Computed values

When Mn3O2F4 (C2) is calculated with r2SCAN+U, the magnetisation is 1.45 T.

When Cl on O's site in Mg4Nb2O9 (P-3c1) (site 12g at 0.03 0.35 0.92, in the growth that favours it most) is calculated with r2SCAN with HSE06 band edges, the formation energy with Fermi level at valence band top (charge 0) is 2.70 eV and the formation energy with Fermi level at valence band top (charge -1) is 7.25 eV.